Calculated properties

Q: What does r2SCAN+U give for cubic FrMo<sub>2</sub>O<sub>6</sub> (Fd-3m, no. 227)?
A: The total magnetization per formula unit is 1.00 μB.

Q: What does GGA-PBE give for tetragonal V<sub>10</sub>NiSnSb<sub>4</sub> (I422, no. 97)?
A: The total magnetization per formula unit is 0.00 μB.

Q: What does r2SCAN+rVV10 give for monoclinic MnNi<sub>2</sub>Bi (C2/m, no. 12)?
A: The total magnetization per formula unit is 2.77 μB.

Q: What does r²SCAN give for rhombohedral Li<sub>3</sub>MgCuSn<sub>2</sub> (R3m, no. 160)?
A: The total magnetization per formula unit is 0.00 μB.

Q: What does SOGGA give for tetragonal MnZn (P4/mmm, no. 123) (remark: another spin order may be lower)?
A: The total magnetization per formula unit is 3.16 μB.

Task: estimate the HSE result for monoclinic Be<sub>2</sub>Nb<sub>2</sub>O<sub>7</sub> (C2, no. 5).
Answer: total magnetization per formula unit 0.00 μB

Task: estimate the r²SCAN result for RbMo3Se3 (P63/m).
Answer: total magnetization per formula unit 0.00 μB

Task: estimate the r²SCAN result for monoclinic CoGa<sub>2</sub>F<sub>9</sub> (C2/m, no. 12).
Answer: total magnetization per formula unit 0.00 μB